First-principles data

cubic In7Te (Fm-3m, #225)
functional: r²SCAN
remark: elastically unstable
ρ: 6.91 g/cm³

amorphous Hf55La36Si9 oxide
functional: r2SCAN+rVV10
remark: a learned potential made the glass
mass density: 7.597 g/cm³
Young modulus: 108.038 GPa
average cation coordination number: 6.368
mean bond distance: 2.244 Å
formation energy: -3.700 eV per atom

TaPt3 (Pm-3m), on the lattice of TaRu3
functional: PBEsol
electron-phonon mass enhancement parameter λ: 0.757
electronic MFP λ_e (T = 300 K): 2.301 nm

orthorhombic NbTe3 (Cmcm, #63), 2D sheet, 1 ML
functional: mBEEF
work function Φ: 5.11 eV

CeCl6F2 (P-1)
functional: r2SCAN+rVV10
atomic volume: 23.9 Å³ per atom

monoclinic ZrMg2O4 (C2/m, #12)
functional: PET-OMAD-S (machine-learned potential)
lowest optical-branch frequency at the BZ center (negative for an imaginary mode): 147.5 cm-1
average lattice thermal conductivity at 300 K: 11.92 W m⁻¹ K⁻¹
isotropic average of the lattice thermal conductivity tensor at 300 K in the absence of isotopic disorder: 12.06 W m⁻¹ K⁻¹

orthorhombic La3SbS2 (Immm, #71)
functional: r2SCAN+rVV10
imaginary part of the interband dielectric function at 0.5 eV: 13
imaginary part of the interband dielectric function at 0.75 eV: 4.8
imaginary part of the interband dielectric function at 1 eV: 2.3
imaginary part of the interband dielectric function at 1.25 eV: 1.6
imaginary part of the interband dielectric function at 1.5 eV: 1.4
imaginary part of the interband dielectric function at 2 eV: 3.7

rhombohedral Hf3C2Bi2 (R-3m, #166)
functional: r2SCAN+D4
interlayer sliding barrier: 1.44 meV/Å²
sliding barrier ΔE_slide (larger value if there are two inequivalent gaps): 1.44 meV/Å²

monoclinic TmSm2Rb3Te6 (C2/m, #12)
functional: r2SCAN+rVV10 shifted to the HSE06 gap
remark: 4f levels left out
theoretical blueshift of the absorption onset from the bandgap: 0.88 eV
energy at which direct absorption first reaches 10 per micrometre: 2.89 eV
optical absorption coefficient for vertical transitions at a wavelength of 589 nm: 0.00 per μm
photovoltaic efficiency limit of a 0.5 μm film from direct optical transitions: 4.7 %

orthorhombic InGa5NPBi4 (Pmm2, #25)
functional: optB88-vdW
remark: doubtful: it includes the strain energy of another functional's geometry
E_f: 0.00 eV per atom

orthorhombic PtIrVTa (Pmmm, #47)
functional: r²SCAN
elastic stiffness C11: 363 GPa
elastic stiffness C12: 189 GPa
elastic stiffness C13: 220 GPa
elastic stiffness C22: 485 GPa
elastic stiffness C23: 166 GPa
elastic stiffness C33: 350 GPa

orthorhombic OsCaBa2N4 (Pmmn, #59), 189Os Mössbauer parameters
functional: r²SCAN
δ(Os) relative to the ¹⁸⁹Ir source: -2.26 mm/s